{"compound": "Fe3V2Ta", "space_group": "P4/mmm", "method": "r²SCAN + spin-orbit coupling", "MCA constant [MJ/m³]": -0.37, "spin magnetization [T]": 0.43}
{"compound": "CaBaSb", "space_group": "P4/nmm", "method": "r²SCAN+rVV10", "bulk modulus B_0 [GPa]": 31}
{"compound": "Hg4Mg2Se3S3", "space_group": "P1", "method": "PET-OMat-S (machine-learned potential)", "G_Hill [GPa]": 15.86, "VRH-averaged elastic modulus E [GPa]": 42.74, "highest Γ-point phonon frequency of the simulation cell [cm^-1]": 324.9, "energy of mixing ΔE_mix (reference states: MgHg2S3 and MgHg2Se3, both in space group Imm2) [meV atom⁻¹]": -3.561, "ν_H": 0.347, "polycrystalline longitudinal sound velocity [km/s]": 3.366}
{"compound": "GaBiCaB2O7", "space_group": "Cmm2", "method": "r²SCAN", "ΔE_f [eV per atom]": -2.42}
{"compound": "WCr2Al", "space_group": "Imm2", "method": "r²SCAN", "density of states at the Fermi level [per eV per atom]": 0.032}
{"compound": "AuTa3C2", "space_group": "P63/mmc", "method": "r²SCAN", "main component V_zz of the EFG tensor at C [×10²¹ V/m²]": 0.44, "asymmetry parameter η of the C EFG tensor": 0.00}
{"compound": "V2MoO8 (010) on aluminum phosphide (110)", "method": "r²SCAN+rVV10", "ideal work of separation (W_sep) [J/m2]": 1.79, "shortest film–substrate distance [angstrom]": 1.65, "interfacial dipole [eV]": 1.00}
{"compound": "Zr2Ir2Ge", "space_group": "C2/c", "method": "r²SCAN", "R(450 nm) [%]": 50, "R(550 nm) [%]": 50, "R(633 nm) [%]": 53, "R(650 nm) [%]": 53}